First-principles data

At the PET-OMat-S (machine-learned potential) level, Fe3Co (Pmm2) shows a conventional cell volume (4 atoms) of 42.04 Å³. At the r2SCAN meta-GGA level, Fe<sub>3</sub>Cd<sub>2</sub>Si (R-3m, No. 166) shows a volume of the unit cell (hexagonal axes, Z = 3) of 264.9 Å³. At the r2SCAN meta-GGA level, Ta2S (P4/nmm) shows a unit cell volume of 104.3 Å³ and a number of formula units Z of 2. According to GGA-PBE, InIr<sub>2</sub>Y<sub>2</sub> (P4/mbm, No. 127) has a cell volume of 217.7 Å³ and a number of atoms in the cell of 10. At the GGA-PBEsol level, Hg<sub>4</sub>CdS<sub>5</sub> (Cm, No. 8) shows a volume of the unit cell (20 atoms) of 504.5 Å³. According to GGA-PBEsol, AlZnIr<sub>2</sub> (Fm-3m, No. 225) has a cell volume of 213.6 Å³ and a number of formula units Z of 4. At the r²SCAN+rVV10 level, DyLaO<sub>3</sub> (Pnma, No. 62) shows a volume of the unit cell of 302.6 Å³ and a number of atoms in the cell of 20. According to rVV10, I<sub>2</sub>Br (C2, No. 5) has a unit cell volume (12 atoms) of 473.1 Å³ and a volume per atom of 39.42 Å³. According to GGA-PBEsol, Ir<sub>5</sub>Sc<sub>6</sub>Mg (Immm, No. 71) has a unit-cell volume (Z = 2) of 402.1 Å³ and a volume per atom of 16.76 Å³. At the GGA-PBEsol level, Ag2V2TiSe6 (P-31m) shows a unit cell volume (Z = 1) of 218.2 Å³. At the GGA-PBEsol level, Li2CoCl4 (Cmmm) shows a volume of the conventional unit cell of 253.5 Å³ and a number of atoms in the cell of 14. At the r²SCAN+U+rVV10 level, Sr2CuO2Br (R-3m) shows a volume of the unit cell (hexagonal axes) of 394.9 Å³, a number of atoms in the cell of 18 and a volume per atom of 21.94 Å³. According to HSE06 hybrid DFT, SnPbIn<sub>2</sub>K<sub>2</sub> (P4mm, No. 99) has a unit-cell volume (Z = 1) of 207.4 Å³ and a volume per atom of 34.57 Å³. According to MACE-MPA-0 (machine-learned potential), TaMoC2 (P-6m2) has a cell volume (Z = 1) of 43.82 Å³ and a volume per atom of 10.95 Å³. According to GGA-PBE, SnGe<sub>6</sub>SeTe<sub>6</sub> (Cm, No. 8) has a unit cell volume (Z = 2) of 790.1 Å³. At the r²SCAN+D3(BJ) level, TaSe2 (R-3m) shows a unit cell volume (hexagonal axes, 9 atoms) of 202.0 Å³. At the GGA-PBEsol level, SrNiGe2 (Cmmm) shows a unit cell volume (16 atoms) of 309.9 Å³. According to r²SCAN+rVV10, Cs<sub>4</sub>Br<sub>9</sub>Cl<sub>3</sub> (Pm, No. 6) has a unit-cell volume of 576.5 Å³ and a number of formula units Z of 1. At the PET-OMAD-S (machine-learned potential) level, TlPd<sub>2</sub>Pt (P4/mmm, No. 123) shows a unit-cell volume of 64.72 Å³ and a number of formula units Z of 1. At the GFN1-xTB (tight binding) level, SnSi<sub>3</sub> (Imm2, No. 44) shows a unit cell volume of 385.7 Å³ and a number of formula units Z of 4. According to HSE06 hybrid DFT, Y2InSc3O6 (C2/m) has a volume of the conventional unit cell of 388.3 Å³, a number of formula units Z of 2 and a volume per atom of 16.18 Å³. According to MACE-MPA-0 (machine-learned potential), In<sub>3</sub>Pu (Pm-3m, No. 221) (remark: not the ground state) has a conventional cell volume (4 atoms) of 101.5 Å³. At the r²SCAN+rVV10 level, Y<sub>2</sub>Te<sub>2</sub>S (R-3m, No. 166) shows a unit-cell volume (hexagonal axes) of 456.4 Å³, a number of atoms in the cell of 15 and a volume per atom of 30.43 Å³. According to GGA-PBE, fcc Ni has a unit cell volume of 43.47 Å³ and a number of atoms in the cell of 4. According to revTPSS, In<sub>3</sub>Pd<sub>2</sub> (P-3m1, No. 164) has a unit cell volume (5 atoms) of 97.50 Å³. According to PET-OMat-S (machine-learned potential), alpha-NaFeO2-type HfSrN<sub>2</sub> (R-3m, No. 166) has a conventional cell volume (hexagonal axes) of 173.2 Å³ and a number of atoms in the cell of 12. At the BLYP+D3(BJ) level, CdCs<sub>4</sub>As<sub>2</sub> (R-3m, No. 166) shows a cell volume (hexagonal axes) of 983.0 Å³ and a number of atoms in the cell of 21. At the DFT-LDA level, ZnSn<sub>3</sub>O<sub>4</sub> (R3m, No. 160) shows a unit cell volume (hexagonal axes, Z = 3) of 383.6 Å³. At the SevenNet-0 (machine-learned potential) level, Ga<sub>2</sub>Hf (Cmcm, No. 63) shows a unit-cell volume of 217.0 Å³ and a number of formula units Z of 4. At the GGA-PBEsol level, AlInBaGe<sub>2</sub> (P3m1, No. 156) shows a cell volume V (Z = 1) of 130.1 Å³. At the DFT-LDA level, TiNbBa<sub>2</sub>O<sub>6</sub> (P4/mmm, No. 123) shows a unit cell volume (10 atoms) of 128.1 Å³ and a volume per atom of 12.81 Å³. At the PET-OMat-S (machine-learned potential) level, Al<sub>2</sub>NiTi (Pmn2<sub>1</sub>, No. 31) shows a cell volume (8 atoms) of 114.6 Å³.